Simulation summary

| Formula | Symmetry | Functional | Result |
|---|---|---|---|
| La14YSn | P4/mmm, No. 123 | r2SCAN | occupation n_5s per Sn atom 1.4; mean energy of the filled tin 5s states measured from the Fermi level -7.03 eV; occupation n_5p per Sn atom 2.8; mean energy of the filled tin 5p states measured from the Fermi level -1.83 eV |
| C16H12O5S | P-1 | r2SCAN+rVV10 | occupation n_3p per S atom 1.6; S 3p-band center vs. VBM (occupied states) -8.05 eV |
| NiB12H12 | C2/c | r2SCAN+rVV10 | occupation n_3d per Ni atom 8.4; Ni 3d-band center vs. VBM (occupied states) -2.45 eV; occupation n_2p per B atom 2.4; B 2p-band center vs. VBM (occupied states) -3.29 eV; occupation n_1s per H atom 0.9; H 1s-band center vs. VBM (occupied states) -3.37 eV |
| Ti5WGa4 | P4/mmm, No. 123 | r2SCAN | occupation n_4p per Ga atom 2.4; mean energy of the filled gallium 4p states measured from the Fermi level -3.14 eV |
| Fr2AsCl5 | I4mm, No. 107 | r2SCAN+rVV10 | occupation n_4s per As atom 1.9; As 4s-band center vs. VBM (occupied states) -9.23 eV; occupation n_4p per As atom 2.3; occupation n_3p per Cl atom 5.5; Cl 3p-band center vs. VBM (occupied states) -1.81 eV |
| Pd2SnBi | Pbcm, No. 57 | r2SCAN | occupation n_4d per Pd atom 9.3; mean energy of the filled palladium 4d states measured from the Fermi level -3.34 eV; occupation n_5s per Sn atom 1.5; mean energy of the filled tin 5s states measured from the Fermi level -7.52 eV; occupation n_5p per Sn atom 2.5; mean energy of the filled tin 5p states measured from the Fermi level -3.19 eV |
| La2RuRh3As4 | P-4m2, No. 115 | r2SCAN | occupation n_5d per La atom 2.2; mean energy of the filled lanthanum 5d states measured from the Fermi level -2.84 eV; occupation n_4f per La atom 0.2; mean energy of the filled lanthanum 4f states measured from the Fermi level -2.02 eV; occupation n_4d per Ru atom 7.4; mean energy of the filled ruthenium 4d states measured from the Fermi level -2.46 eV |
| Sc3Pd2Cu | P-3m1, No. 164 | r2SCAN | occupation n_3d per Sc atom 1.8; mean energy of the filled scandium 3d states measured from the Fermi level -2.24 eV; occupation n_4d per Pd atom 9.3; mean energy of the filled palladium 4d states measured from the Fermi level -3.75 eV; occupation n_3d per Cu atom 9.7; mean energy of the filled copper 3d states measured from the Fermi level -3.29 eV |
| LiSrRhH6 | F-43m, No. 216 | r2SCAN | occupation n_4d per Rh atom 8.4; Rh 4d-band center vs. VBM (occupied states) -0.92 eV; occupation n_1s per H atom 1.3; H 1s-band center vs. VBM (occupied states) -1.65 eV |
| C2H3N | P21/c, No. 14 | r2SCAN+rVV10 | occupation n_2p per C atom 2.9; C 2p-band center vs. VBM (occupied states) -3.05 eV; occupation n_1s per H atom 0.7; H 1s-band center vs. VBM (occupied states) -3.93 eV; occupation n_2p per N atom 3.6; N 2p-band center vs. VBM (occupied states) -0.87 eV |
| PmF3 | I4/mmm | r2SCAN | occupation n_5d per Pm atom 0.9; Pm 5d-band center vs. VBM (occupied states) -3.04 eV; occupation n_2p per F atom 5.6; F 2p-band center vs. VBM (occupied states) -2.06 eV |
| RbNTeO3F4 | P-1, No. 2 | r2SCAN | occupation n_4p per Rb atom 6.0; Rb 4p-band center vs. VBM (occupied states) -8.11 eV; occupation n_2p per N atom 1.8; N 2p-band center vs. VBM (occupied states) -7.54 eV; occupation n_5s per Te atom 1.6; Te 5s-band center vs. VBM (occupied states) -8.14 eV |